Computed values

[r2SCAN+rVV10] RbMgMnTe3 (space group P21/m): formation energy from the elements = -0.86 eV per atom
[r2SCAN] EuGe3 (space group P63/mmc): Ge 4p electron count per atom (filled states) = 2.5, mean energy of the filled germanium 4p states measured from the Fermi level = -3.45 eV
[r2SCAN] La2Ag2O2TeSe (space group P4mm), 300 K: median phonon group velocity (heat-carrying modes, minimum-κ direction) = 2.0 km/s, median relaxation time of heat-carrying phonons along the lowest-κ direction = 13 ps
[r2SCAN] PrIr2B2 (space group Fddd) (remark: metallic, and in good metals electrons carry most of the heat): B/G = 3.42, speed of sound (longitudinal) = 4.84 km/s, transverse elastic wave velocity v_t = 2.22 km/s, Debye-averaged speed of sound = 2.50 km/s, Debye characteristic temperature = 301 K, minimum lattice thermal conductivity κ_min = 0.84 W/(m·K)
[HSE06] PtNi2Co3 (space group P4/mmm) (remark: doubtful: it relaxed to a cell whose proportions differ from the given one's by over 8%): computed bandgap energy = 0.00 eV
[r2SCAN] Mn2VGa (space group P4/mmm): interband imaginary permittivity ε″ at 3 eV = 19, interband imaginary permittivity ε″ at 5 eV = 9.1
[r2SCAN] AcTl3 (space group Pm-3m): partial DOS of Ac 6d states at E_F per eV and Ac atom = 0.78, partial DOS of Ac 5f states at E_F per eV and Ac atom = 0.11, partial DOS of Tl 6s states at E_F per eV and Tl atom = 0.051, partial DOS of Tl 6p states at E_F per eV and Tl atom = 0.40
[r2SCAN] Co2Al2S5 (space group C2): average volume per atom = 20.0 Å^3/atom